Crystal; Space group; Functional; Energy above the hull (EAH) [meV/atom]; Energy of cohesion [eV atom⁻¹]; DOS at the Fermi level [per eV per atom]; Band-structure Sommerfeld coefficient γ_band [mJ/(mol K²)]; Crystal density [g/cm^3]; ΔHf (incl. SOC) [eV atom⁻¹]
PtRh₂Sn₂; Cmc2₁; r²SCAN; 70; 5.01; 0.42; 4.95; 12.45; -0.379